Simulation summary

Calculations on ZnZrN2(001) in No. 141 with r²SCAN+rVV10 (remark: the crystal distorts in a learned potential) yield a surface IE (semilocal DFT) of 3.91 eV and a surface electron affinity χ from a semilocal functional of 2.83 eV.